GaPO4 (C2221) was studied in DFT-r2SCAN, where its average on-site force constant of Ga equals 400 N/m, its average on-site force constant of P equals 1044 N/m and its average on-site force constant of O equals 386 N/m.

Within r2SCAN+U, Cu2FeAlO4 (P-3m1) is found to have an average on-site force constant of Cu of 170 N/m, an average on-site force constant of Fe of 264 N/m, an average on-site force constant of Al of 279 N/m and an average on-site force constant of O of 250 N/m.

olivine-type NaSmGeO4 was studied in DFT-r2SCAN, where its average on-site force constant of Na equals 56 N/m, its average on-site force constant of Sm equals 231 N/m, its average on-site force constant of Ge equals 587 N/m and its average on-site force constant of O equals 222 N/m.

Li3SrMnN3 (R-3) was studied in DFT-r2SCAN, where its average on-site force constant of Li equals 77 N/m, its average on-site force constant of Sr equals 110 N/m, its average on-site force constant of Mn equals 477 N/m and its average on-site force constant of N equals 205 N/m.

Within r2SCAN+rVV10, CsAgTeS3 (P21/c) is found to have an average on-site force constant of Cs of 29 N/m, an average on-site force constant of Ag of 42 N/m, an average on-site force constant of Te of 208 N/m and an average on-site force constant of S of 100 N/m.

Within r2SCAN+rVV10, BaAg2GeSe2S2 (C2) is found to have an average on-site force constant of Ag of 52 N/m, an average on-site force constant of Ba of 61 N/m, an average on-site force constant of Ge of 238 N/m, an average on-site force constant of Se of 113 N/m and an average on-site force constant of S of 119 N/m.

Within DFT-r2SCAN, Rb2MgFeH6 (P-3m1) is found to have an average on-site force constant of Rb of 31 N/m, an average on-site force constant of Mg of 153 N/m, an average on-site force constant of Fe of 392 N/m and an average on-site force constant of H of 71 N/m.

Within r2SCAN+U, CrVO3 (R3c) is found to have an average on-site force constant of Cr of 337 N/m, an average on-site force constant of V of 293 N/m and an average on-site force constant of O of 226 N/m.

Within DFT-r2SCAN, Bi2CuO4 (P4/ncc) is found to have an average on-site force constant of Bi of 213 N/m, an average on-site force constant of Cu of 241 N/m and an average on-site force constant of O of 158 N/m.

CaHf(BO3)2 (R-3) was studied in DFT-r2SCAN, where its average on-site force constant of Ca equals 114 N/m, its average on-site force constant of Hf equals 382 N/m, its average on-site force constant of B equals 618 N/m and its average on-site force constant of O equals 330 N/m.

Within DFT-r2SCAN, Tb3Au3Sb4 (I-43d) is found to have an average on-site force constant of Tb of 84 N/m, an average on-site force constant of Au of 111 N/m and an average on-site force constant of Sb of 114 N/m.

Cs2IrF6 (P-3m1) was studied in DFT-r2SCAN, where its average on-site force constant of Cs equals 35 N/m, its average on-site force constant of Ir equals 798 N/m and its average on-site force constant of F equals 113 N/m.